DFT (r2SCAN) gives rhombohedral Mg4Cu2Zn (#166) a real part of the dielectric function at 633 nm of -14 and an imaginary part of the relative permittivity at 633 nm of 25.
DFT (r2SCAN) predicts that 121Sb Mössbauer spectroscopy of monoclinic La2SbO5F (#14) has a Sb isomer shift δ (vs. InSb) of 7.91 mm/s, an antimony nuclear quadrupole coupling e²Qq of -2.81 mm/s, a principal component of the electric field gradient at the antimony site of 6.40 ×10²¹ V/m² and an EFG asymmetry (Sb) of 0.12.
DFT (r2SCAN) gives Hf4AuGaC2 (P-6m2) a N(EF) of 0.57 per eV per atom.
r²SCAN+rVV10 gives triclinic Po3Br (#2) a Fermi-level DOS including spin-orbit effects of 0.11 per eV per atom.
DFT (r2SCAN) predicts that paired Au-on-Ge and Ge-on-Au antisites in hexagonal LaAuGe (#186) (charge: 0) has a defect formation energy E_form of a closely spaced antisite pair of 0.79 eV.
DFT (r2SCAN) predicts that trigonal SrRhTeO6 (#163) has a hull distance of 9 meV per atom, a cohesion energy of 4.57 eV atom⁻¹, a density of 5.42 g/cm3 and a ΔHf (incl. SOC) of -1.612 eV atom⁻¹.
DFT (r2SCAN) predicts that tetragonal ordered CaGa3.5Al0.5 (#115) has an average Bader charge of Ca of 1.41 e, an average Bader charge of Ga of -0.55 e and an average Bader charge of Al of 1.06 e.
DFT (r2SCAN) predicts that Sc2MoAl3 (R-3m) has an average Bader charge of Sc of 1.44 e, an average Bader charge of Mo of -2.49 e and an average Bader charge of Al of -0.13 e.
BEEF-vdW, with its ensemble's spread predicts that ilmenite nickel titanate has an E_f of -2.1 eV atom⁻¹. In experiments on it, the formation enthalpy is -2.4924 eV/atom (298 K).
DFT (PBEsol) gives Cs3Br2I (P-3m1) an atomic volume of 50 Å^3/atom.
DFT (r2SCAN) gives tetragonal Rh2CrGa (#123) an average Bader charge of Rh of -0.75 e, an average Bader charge of Cr of 0.95 e and an average Bader charge of Ga of 0.55 e.
DFT (r2SCAN) predicts that triclinic Sr4Hf3SnO12 (#2) has an incompressibility K of 167 GPa.